Computed values

* RuRh$_4$Al$_5$ (space group P4/mmm): r²SCAN+rVV10 density of states within about 0.2 eV of the Fermi level 0.224 states/eV per atom
* SrScPt$_2$Ga$_2$ (space group P$\bar{3}$m1): WC density of states within about 0.2 eV of the Fermi level 0.590 states/eV per atom
* Ta2MoCO2 (space group #6), on the lattice of Ta2MoCN2: r²SCAN+D3(BJ) density of states within about 0.2 eV of the Fermi level 0.574 states/eV per atom
* CrB-type TiB: GGA-PBEsol density of states within about 0.2 eV of the Fermi level 0.532 states/eV per atom, mean Fermi velocity 3.741 10⁵ m/s, Drude plasma energy (mean over directions) 4.614 eV, resistivity times mean free path, ρλ (mean over directions) 9.707 10⁻¹⁶ Ω m²
* ScIrCoIn (space group F$\bar{4}$3m): r²SCAN density of states within about 0.2 eV of the Fermi level 0.362 states/eV per atom, mean Fermi velocity 2.865 10⁵ m/s
* CuAg$_2$Sn (space group I4/mmm): GGA-PBEsol density of states within about 0.2 eV of the Fermi level 0.279 states/eV per atom, shear modulus (Hill average) 18.79 GPa, Young's modulus (Hill average) 53.23 GPa, elastic constant C11 121.0 GPa, elastic constant C12 113.6 GPa, elastic constant C13 89.23 GPa
* U$_3$RuRh$_2$Sn$_3$ (space group P$\bar{6}$): GGA-PBEsol density of states within about 0.2 eV of the Fermi level 1.823 states/eV per atom, spin polarisation near the Fermi level 85.65 %, largest spin moment on one atom 1.840 μB
* MoNi6Zn (space group P4/mmm), on the lattice of MoPd6Zn: AM05 (remark: doubtful: the average over energy may be far from the value at the Fermi level itself, and can even change the other way) density of states within about 0.2 eV of the Fermi level 0.683 states/eV per atom
* RuCoNi$_2$ (11$\bar{2}$0) (space group R$\bar{3}$m), film thickness 7.6 Å: mTASK density of states within about 0.2 eV of the Fermi level 0.901 states/eV per atom, spin polarisation near the Fermi level -40.99 %, largest spin moment on one atom 2.153 μB
* Ga$_2$Al (space group P4/mmm): r²SCAN+D3(BJ) density of states within about 0.2 eV of the Fermi level 0.376 states/eV per atom, mean Fermi velocity 11.90 10⁵ m/s
* W$_4$Mo (space group Fmmm): r²SCAN+SOC density of states within about 0.2 eV of the Fermi level 0.409 states/eV per atom
* L12 Fe$_3$Ga: optB88-vdW+SOC density of states within about 0.2 eV of the Fermi level 0.578 states/eV per atom, largest spin moment on one atom 2.321 μB, largest orbital moment on one atom, in size 0.064 μB [experimental value: Fe3Ga (Fm-3m): ordered moment 1.5 μB (for Fe, 298 K, site A)]
* Sc$_2$MnRu$_3$ (space group P$\bar{3}$m1): mBEEF density of states within about 0.2 eV of the Fermi level 0.841 states/eV per atom, spin polarisation near the Fermi level 36.27 %, largest spin moment on one atom 3.583 μB
* AgAl8 (space group I4/mmm), (001) surface, 8.0 Å film: HSE density of states within about 0.2 eV of the Fermi level 0.397 states/eV per atom
* NbMn$_4$Al (space group F$\bar{4}$3m): LDA+SOC density of states within about 0.2 eV of the Fermi level 1.335 states/eV per atom, largest spin moment on one atom 1.048 μB, largest orbital moment on one atom, in size 0.009 μB
* VMnCoGe (space group P4mm): r²SCAN density of states within about 0.2 eV of the Fermi level 0.720 states/eV per atom, mean Fermi velocity 2.345 10⁵ m/s, shear modulus (Hill average) 97.99 GPa, Young's modulus (Hill average) 258.1 GPa, elastic constant C11 336.3 GPa, elastic constant C12 209.8 GPa